First-principles data

We ran PET-OMat-S (machine-learned potential) on Nb2PtPd (I4/mmm) and found that its cell volume is 131.7 Å³ and its number of atoms in the cell is 8. When C₃Si₂Sn (I4̄m2) is calculated with DFT (PBEsol), the conventional cell volume (Z = 2) is 144.1 Å³. We ran DFT (PBE) on Fe₄Pd (I4/mmm) and found that its cell volume (Z = 2) is 126.7 Å³. We ran PET-OMAD-S (machine-learned potential) on NaLi3H8N4 (C2) and found that its conventional cell volume (32 atoms) is 284.3 Å³ and its volume per atom is 8.885 Å³. We ran rVV10 on S₃SeTe₂Zr₃ (Cm) and found that its unit cell volume is 482.4 Å³, its number of formula units Z is 2 and its volume per atom is 26.80 Å³. When CuRuScTe (F4̄3m) is calculated with r2SCAN+rVV10, the volume of the unit cell is 261.8 Å³ and the number of atoms in the cell is 16. We ran DFT (PBE) on O₆PdSr₄ (R3̄c) and found that its volume of the unit cell (hexagonal axes, Z = 6) is 1005 Å³. We ran PET-OMat-S (machine-learned potential) on Co₄Fe₇Ni₄Pd₄Pt (I4mm) and found that its unit cell volume (40 atoms) is 498.8 Å³. When S₃Se₂TeZn₆ (R3m) is calculated with PET-OMat-S (machine-learned potential), the cell volume V (hexagonal axes, Z = 3) is 821.3 Å³ and the volume per atom is 22.81 Å³. We ran r2SCAN meta-GGA on Al₆Fe₅ (I4/mmm) and found that its unit-cell volume (Z = 2) is 271.0 Å³. When Cu₄LiZr (F4̄3m) is calculated with BLYP, the unit cell volume (Z = 4) is 353.1 Å³. When Ag₃Al₂GaSe₆ (C2) is calculated with DFT (PBEsol), the cell volume V is 579.1 Å³ and the number of formula units Z is 2.